Simulation summary

## TaNi₅PoSe (Cmmm)
r²SCAN+rVV10 results
E_exf: 34.6 meV/Å²
E_exf (no vdW term): 12.2 meV/Å²

## BaSr₂Ga₂ (Cmc2₁)
r²SCAN+rVV10 results
E_exf: 52.2 meV/Å²
exfoliation energy: 156 meV per atom
monolayer density of states at the Fermi level: 0.92 per eV per atom
monolayer work function: 3.00 eV
single-layer thickness (outermost atoms, center to center): 9.71 Å

## ScInTe₃ (Cmc2₁)
r²SCAN+rVV10 results
E_exf: 16.5 meV/Å²

## ZnSb₂Te₄ (R3̄m)
r²SCAN+D4 results
E_exf: 16.4 meV/Å²